Formula & Symmetry & Functional & Remark & Result \\
\hline
tetragonal CuCo2MnN & P4/mmm & LDA & doubtful & formation energy per atom -0.2 eV/atom \\
ZrTiCu & P4/nmm & HSE06 & - & lowest optical phonon frequency at Γ (imaginary shown as negative) 82.70 cm^-1 \\
monoclinic Ag8Hg3Ge4OsTe8S8 & C2 & r2SCAN+rVV10 & - & formation energy per atom -0.1 eV/atom \\
monoclinic ZrHf2Sc3N6 & C2/m & r2SCAN & - & small-sphere absorption in water over the 400–700 nm range 44 μm²/μm³; small-sphere absorption in water over the 700–1350 nm range 2.8 μm²/μm³ \\